Computed values

When RhNi3Si8 (Pm-3m) is calculated with PBEsol (remark: doubtful), the ΔH_mix relative to NiSi2 (Fm-3m) and RhSi2 (Fm-3m) is -21.96 meV per atom. We ran r2SCAN on Mg2CuO3 (C2/m) and found that its energy above the convex hull is 60 meV per atom, its cohesive energy is 4.82 eV/atom and its mass density is 4.69 g/cc. We ran HSE06+SOC on Si1−xGex (x = 0.625)/Si1−xGex (x = 0.09375), strained to Si (001) and found that its conduction band offset of the second layer with respect to the first layer is -0.202 eV, its valence band offset of the first layer with respect to the second layer is 0.556 eV, its calculated band gap of the first layer is 0.693 eV and its calculated band gap of the second layer is 1.05 eV. We ran HSE06 on ZnHg4S4Te (I-4) and found that its Θ_D (elastic) is 185.7 K.